beta-GeS₂, sulfur self-interstitial (Sᵢ); r2SCAN+rVV10 with HSE06 band edges; emission linewidth at 300 K for electron capture by the +1 charge state: 0.39 eV
CaCuBi (P-62m); r2SCAN+D3(BJ)-ATM; D(E) averaged from about 0.2 eV below to about 0.2 eV above EF: 0.023 states/eV per atom
Sr3In2Sn (Cmmm); r2SCAN; Im ε_inter at ħω = 0.5 eV: 47; Im ε_inter at ħω = 0.75 eV: 67; Im ε_inter at ħω = 1 eV: 41; Im ε_inter at ħω = 1.25 eV: 24; Im ε_inter at ħω = 1.5 eV: 19; Im ε_inter at ħω = 2 eV: 9.8
GeNF (No. 36), (010)-oriented surface, top layer F, then Ge; r2SCAN+rVV10; γ_surf: 0.23 J/m2
Ta₂WTe₆ (No. 12); r2SCAN+rVV10; electric field gradient Vzz at Ta: -16.4 ×10²¹ V/m²; η of the EFG at Ta: 0.52; magnitude of the Ta quadrupole coupling constant: 1260 MHz; Ta NQR frequency ν_NQR (highest line): 262 MHz; electric field gradient Vzz at W: -18.1 ×10²¹ V/m²; η of the EFG at W: 0.73
Mg₃PtAg₂ (No. 164), compare: mixture; RPBE; bandgap computed using the RPBE functional: 0.00 eV
Rb₄SeBr₂ (No. 141); r2SCAN+rVV10; ρ: 3.33 g/cm³; energy above the convex hull of competing phases: 42 meV/atom; energy of cohesion: 2.92 eV per atom
Sb3O4F (P21/c); r2SCAN; largest phonon frequency in the Brillouin zone: 749 cm^-1; highest zone-center longitudinal optical phonon frequency: 748 cm^-1; mean phonon frequency: 298 cm^-1; first-moment Debye temperature: 571 K; width of the largest phonon bandgap: 25 cm^-1; vibrational energy at 0 K: 55.3 meV/atom
Na₂Ga₂GeO₆ (No. 12), magnesium-for-sodium substitution (MgNa); r2SCAN with HSE06 band edges (remark: further charges may be stable); N_unpaired (q = +1): 0.00; N_unpaired (q = 0): 1
cubic GaAs(110) with a cubic HfN(100) overlayer; r2SCAN+rVV10 with HSE06 band edges (remark: this method failed a lab check: a barrier's change between two metals on one substrate); n-type Schottky barrier: 1.21 eV; p-type Schottky barrier: 0.0975 eV
Cu3AgZn2Si2S8 (C2); HSE06; volume: 19.0 Å³ per atom
Y₂Ti₄O₁₁ (No. 15), free carriers (electrons); r2SCAN + spin-orbit coupling (remark: The electrons are so heavy that they may hop rather than move in bands, which the calculation assumes); 900 K Seebeck coefficient when doped to 1e+18 carriers per cubic centimeter: -838 μV K⁻¹; 900 K Seebeck coefficient when doped to 1e+19 carriers per cubic centimeter: -639 μV K⁻¹; 900 K Seebeck coefficient when doped to 1e+20 carriers per cubic centimeter: -441 μV K⁻¹; 900 K Seebeck coefficient when doped to 1e+21 carriers per cubic centimeter: -242 μV K⁻¹
cubic BaSnO₃; r2SCAN0; G_iso: 111 GPa; isotropic modulus of elasticity E: 275 GPa; polycrystalline Poisson's ratio ν: 0.238; elastic tensor component C11: 319 GPa; elastic tensor component C12: 102 GPa; elastic tensor component C13: 102 GPa; vs observed: shear modulus = 99.9 GPa (ceramic, 298 K, 95% dense), Young's modulus = 244 GPa (cubic, ceramic, 298 K, about 95% dense), Poisson's ratio = 0.22 (cubic, ceramic)
Ti4O5F (C2); r2SCAN; B0: 190 GPa
YCuSnTeSe₂ (No. 63); r2SCAN+rVV10; ΔE_hull: 88 meV/atom; energy of cohesion: 4.28 eV per atom; ρ: 6.07 g/cm³; energy of formation including the spin-orbit interaction: -0.963 eV per atom
amorphous Se-As-S (39 at.% As and 19 at.% S, balance Se); r2SCAN+rVV10 (remark: a learned potential made the glass); mass density: 4.03 g/cm³